Simulation summary

BaSr2F (space group No. 227) / r2SCAN+rVV10 / atomisation energy per atom 3.30 eV atom⁻¹ / calculated density 3.02 g cm⁻³
Mg3CdO4 (space group No. 47) / r2SCAN / Mg phonon band center 308 1/cm / Cd phonon band center 159 1/cm / O phonon band center 400 1/cm
Ge3O4 (space group No. 55), 600 K / r2SCAN / a-axis lattice thermal conductivity of a single 100 nm grain 2.5 W m-1 K-1 / κL ∥ b (within one 100 nm grain) 1.7 W m-1 K-1 / κL ∥ c (within one 100 nm grain) 8.0 W m-1 K-1
NbRhCu4 (space group No. 216), at 9 GPa / LDA / atomic volume 11.7 Å³/atom